Computed values

According to r2SCAN, Ca8RhAu2 (space group #12) has an absorption cross section per unit volume of a small sphere in water from 400 to 700 nm of 49 μm²/μm³ and an absorption cross section per unit volume of a small sphere in water from 700 to 1350 nm of 7.0 μm²/μm³.